Calculated properties

When Sb substituting for Si in high-pressure clinoenstatite (MgSiO3) in C2/c (1 in 12) is calculated with LDA, the net spin moment of the cell is 1 μB and the largest spin moment on one atom is 0.216 μB.